First-principles data

Task: estimate the r2SCAN+rVV10 result for La₆Sn₂ON (No. 225).
Answer: imaginary part of the dielectric constant due to interband transitions at 3 eV 12 and imaginary part of the dielectric constant due to interband transitions at 5 eV 7.1